First-principles data

Formula, Space group, Method, Remark, Result
BaTe3, "P-421m, No. 113", r²SCAN+rVV10, -, "lattice contribution to the thermal conductivity along a at 300 K (Boltzmann transport, r2SCAN functional) 0.77 W/mK; lattice contribution to the thermal conductivity along b at 300 K (Boltzmann transport, r2SCAN meta-GGA) 0.77 W/mK; r2SCAN BTE lattice thermal conductivity along c at 300 K 0.96 W/mK; phonon mean free path at 50% cumulative lattice thermal conductivity at 300 K (BTE, r2SCAN) 8.1 nm; average LTC at 300 K excluding isotope scattering, from r2SCAN Boltzmann transport calculations 0.84 W/mK; four-phonon scattering rate of heat-carrying phonons normalized to their total rate at 300 K (Boltzmann equation, r2SCAN functional) 9.4 %"
BaHfSi3O9, "P-6c2, No. 188", r2SCAN, -, "lattice contribution to the thermal conductivity along a at 300 K (Boltzmann transport, r2SCAN functional) 2.36 W/mK; lattice contribution to the thermal conductivity along b at 300 K (Boltzmann transport, r2SCAN meta-GGA) 2.36 W/mK; r2SCAN BTE lattice thermal conductivity along c at 300 K 3.71 W/mK; phonon mean free path at 50% cumulative lattice thermal conductivity at 300 K (BTE, r2SCAN) 41.6 nm; average LTC at 300 K excluding isotope scattering, from r2SCAN Boltzmann transport calculations 2.85 W/mK; four-phonon scattering rate of heat-carrying phonons normalized to their total rate at 300 K (Boltzmann equation, r2SCAN functional) 6.0 %"
ordered Mg0.2Hg0.8Te, "I-4m2, No. 119", r2SCAN, without scattering by electrons, "lattice contribution to the thermal conductivity along a at 300 K (Boltzmann transport, r2SCAN functional) 0.77 W/mK; lattice contribution to the thermal conductivity along b at 300 K (Boltzmann transport, r2SCAN meta-GGA) 0.77 W/mK; r2SCAN BTE lattice thermal conductivity along c at 300 K 0.62 W/mK; average LTC at 300 K excluding isotope scattering, from r2SCAN Boltzmann transport calculations 0.72 W/mK; highest principal lattice thermal conductivity (LTC) at 300 K from an r2SCAN phonon BTE calculation 0.77 W/mK"
AgZnGaTe3, "Cm, No. 8", r²SCAN+rVV10, -, "lattice contribution to the thermal conductivity along a at 300 K (Boltzmann transport, r2SCAN functional) 2.64 W/mK; lattice contribution to the thermal conductivity along b at 300 K (Boltzmann transport, r2SCAN meta-GGA) 3.46 W/mK; r2SCAN BTE lattice thermal conductivity along c at 300 K 2.54 W/mK; phonon mean free path at 50% cumulative lattice thermal conductivity at 300 K (BTE, r2SCAN) 71.0 nm; average LTC at 300 K excluding isotope scattering, from r2SCAN Boltzmann transport calculations 2.94 W/mK; four-phonon scattering rate of heat-carrying phonons normalized to their total rate at 300 K (Boltzmann equation, r2SCAN functional) 25.0 %"
GaGeAs, Pmn21, r²SCAN+rVV10, -, "lattice contribution to the thermal conductivity along a at 300 K (Boltzmann transport, r2SCAN functional) 38.48 W/mK; lattice contribution to the thermal conductivity along b at 300 K (Boltzmann transport, r2SCAN meta-GGA) 34.78 W/mK; r2SCAN BTE lattice thermal conductivity along c at 300 K 34.72 W/mK; phonon mean free path at 50% cumulative lattice thermal conductivity at 300 K (BTE, r2SCAN) 234.8 nm; average LTC at 300 K excluding isotope scattering, from r2SCAN Boltzmann transport calculations 37.67 W/mK; four-phonon scattering rate of heat-carrying phonons normalized to their total rate at 300 K (Boltzmann equation, r2SCAN functional) 8.9 %"
TaRhSn, "F-43m, No. 216", r2SCAN, -, "lattice contribution to the thermal conductivity along a at 300 K (Boltzmann transport, r2SCAN functional) 19.16 W/mK; lattice contribution to the thermal conductivity along b at 300 K (Boltzmann transport, r2SCAN meta-GGA) 19.16 W/mK; r2SCAN BTE lattice thermal conductivity along c at 300 K 19.16 W/mK; phonon mean free path at 50% cumulative lattice thermal conductivity at 300 K (BTE, r2SCAN) 59.3 nm; average LTC at 300 K excluding isotope scattering, from r2SCAN Boltzmann transport calculations 19.52 W/mK; four-phonon scattering rate of heat-carrying phonons normalized to their total rate at 300 K (Boltzmann equation, r2SCAN functional) 3.1 %"
MgBe2Se3, Cc, r2SCAN, -, "lattice contribution to the thermal conductivity along a at 300 K (Boltzmann transport, r2SCAN functional) 20.05 W/mK; lattice contribution to the thermal conductivity along b at 300 K (Boltzmann transport, r2SCAN meta-GGA) 18.99 W/mK; r2SCAN BTE lattice thermal conductivity along c at 300 K 19.33 W/mK; phonon mean free path at 50% cumulative lattice thermal conductivity at 300 K (BTE, r2SCAN) 150.4 nm; average LTC at 300 K excluding isotope scattering, from r2SCAN Boltzmann transport calculations 21.55 W/mK; four-phonon scattering rate of heat-carrying phonons normalized to their total rate at 300 K (Boltzmann equation, r2SCAN functional) 6.0 %"
ordered ZnGeSb0.5As1.5, "C2, No. 5", r2SCAN, -, "lattice contribution to the thermal conductivity along a at 300 K (Boltzmann transport, r2SCAN functional) 15.30 W/mK; lattice contribution to the thermal conductivity along b at 300 K (Boltzmann transport, r2SCAN meta-GGA) 13.75 W/mK; r2SCAN BTE lattice thermal conductivity along c at 300 K 15.91 W/mK; phonon mean free path at 50% cumulative lattice thermal conductivity at 300 K (BTE, r2SCAN) 186.9 nm; average LTC at 300 K excluding isotope scattering, from r2SCAN Boltzmann transport calculations 15.42 W/mK; four-phonon scattering rate of heat-carrying phonons normalized to their total rate at 300 K (Boltzmann equation, r2SCAN functional) 8.8 %"